Q: What does PBEsol give for Ti$_3$Co$_3$Ge$_2$Si (space group P$\bar{6}$2m) (-2% uniaxial strain along [11-20])?
A: The magnetic moment is 0.00 μB/atom.

Task: estimate the r2SCAN result for the (10$\bar{1}$0) facet of UPdIn (space group P$\bar{6}$2m) (6.2 Å film).
Answer: magnetic moment 1.03 μB/atom

Q: What does r2SCAN give for Zr2AlGe2Sb (space group Cmcm)?
A: The magnetic moment is 0.00 μB/atom.

Q: What does r2SCAN+rVV10 give for CdCr$_2$VO$_6$ (space group R3) (+3% uniaxial strain along [11-20])?
A: The magnetic moment is 0.70 μB/atom.

Task: estimate the r2SCAN result for K$_2$AsS$_3$ (space group C2/m).
Answer: magnetic moment 0.00 μB/atom

Task: estimate the PBEsol result for AgAuPbSn$_4$Bi (space group I$\bar{4}$).
Answer: magnetic moment 0.00 μB/atom

Task: estimate the r2SCAN result for PaRhSn (space group F$\bar{4}$3m).
Answer: magnetic moment 0.00 μB/atom

Task: estimate the r2SCAN result for Ag2Ir2O5 (space group P1).
Answer: magnetic moment 0.00 μB/atom

Task: estimate the r2SCAN result for ScFeGe (space group P$\bar{6}$2m).
Answer: magnetic moment 0.00 μB/atom

Q: What does PBEsol give for GdPd2In (space group Fm-3m) (+1% biaxial strain in the (001) plane)?
A: The magnetic moment is 1.79 μB/atom.

Q: What does r2SCAN give for ScGeNbO$_6$ (space group C2/c)?
A: The magnetic moment is 0.00 μB/atom.

Task: estimate the r2SCAN result for RaHo$_2$PdO$_5$ (space group P4/mbm) (remark: 4f moments left out).
Answer: magnetic moment 0.00 μB/atom